Simulation summary

PBEsol+SOC predicts that Np2Pd2In (P4/mbm, #127) (remark: not the ground state) has a net moment m per formula unit of 6.77 μB. DFT (PBEsol) predicts that Cs2MnF2Br4 (I4/mmm, #139) (remark: another spin order may be lower) has a net moment m per formula unit of 3.00 μB. MGGAC gives MnNi5Al2 (I4/mmm) (remark: another spin order may be lower) a net moment m per formula unit of 5.62 μB. r2SCAN meta-GGA gives FeNiHf2O6 (R3) (remark: another spin order may be lower) a net moment m per formula unit of 6.0 μB. r2SCAN+rVV10 predicts that C12H12Br2MnN4O2 (C2/c, #15) has a net moment m per formula unit of 0.00 μB. HSEsol predicts that spinel ZnIn2O4 (Fd-3m, #227) has a net moment m per formula unit of 0.00 μB. r2SCAN meta-GGA predicts that Ti9V2Co2NiC11 (P4/mmm, #123) (remark: the magnetic order is undecided) has a net moment m per formula unit of 4.34 μB. r2SCAN+rVV10 gives CuInTiTe3 (Cmcm, #63) a net moment m per formula unit of 0.00 μB. r2SCAN meta-GGA gives CrFe6Ge (P4/mmm, #123) a net moment m per formula unit of 12.11 μB. r2SCAN meta-GGA predicts that LuNbO3 (Ima2, #46) has a net moment m per formula unit of 0.00 μB. r2SCAN+U predicts that SrTiO2 (P4/nmm, #129) has a net moment m per formula unit of 0.00 μB. r2SCAN meta-GGA gives Ga2Si (I4_1/amd, #141) a net moment m per formula unit of 0.00 μB.